Computed values

With PET-OMat-S (machine-learned potential), we obtain for PtRh5Al6 [Cmmm, #65] a Debye temperature from elastic constants of 391.3 K.

Calculations on MgAsP [I212121, #24] ((1,1) superlattice) with DFT-LDA yield a Debye temperature from elastic constants of 288.2 K.

Calculations on MgLaAg2 [R-3m, #166] with HSE06 hybrid DFT yield a Debye temperature from elastic constants of 205.7 K.

With DFT (PBEsol), we obtain for Ti2MoNi [P4/mmm, #123] a Debye temperature from elastic constants of 361.3 K.

With DFT (PBEsol), we obtain for Cd2HgSSe2 [Cmc21, #36] a Debye temperature from elastic constants of 174.2 K.

With DFT (PBEsol), we obtain for SnHfO3 [R3m] a Debye temperature from elastic constants of 364.5 K.

Calculations on MgZnLa2In2 [Immm, #71] with HSE06 hybrid DFT yield a Debye temperature from elastic constants of 245.7 K.

Calculations on Mg2As2O7 [P-1, #2] with SevenNet-0+D3(BJ) (machine-learned potential) yield a Debye temperature from elastic constants of 486.6 K.

Calculations on PbVO3 [P21/m] with r2SCAN meta-GGA yield a Debye temperature from elastic constants of 306.8 K.

Calculations on KIn3I4 [Cmmm, #65] with DFT (PBEsol) yield a Debye temperature from elastic constants of 116.2 K.

Calculations on ZnAl3 [I4/mmm] with r2SCAN meta-GGA yield a Debye temperature from elastic constants of 396.6 K.

With DFT (PBEsol), we obtain for Ir2Ni [Cmcm, #63] a Debye temperature from elastic constants of 420.3 K.